Formula	Space group	Functional	Unit cell volume (Z = 2) [Å³]
C$_{4}$Ti$_{2}$WZr	C2/m	PET-OMat-S (machine-learned potential)	174.3